DFT results

Task: estimate the rVV10 result for Hf4NbVSe6Te6 [P1, No. 1].
Answer: volume per atom 27.7 A^3/atom